Computed values

Ir$_{2}$CuPtAl$_{4}$ (C222) | DFT-LDA | cell volume V (16 atoms): 215.6 Å³